spinel ZnAl₂S₄(111) with a trigonal BiPO₄(0001) overlayer
functional: r2SCAN+rVV10 with HSE06 band edges
band offset VBM(BiPO₄) − VBM(ZnAl₂S₄): -2.00 eV

hexagonal LiO(101̄2) with a tetragonal FeGa₃(101) overlayer
functional: r2SCAN+rVV10 with HSE06 band edges
band offset VBM(FeGa₃) − VBM(LiO): 2.09 eV
band offset CBM(FeGa₃) − CBM(LiO): -1.35 eV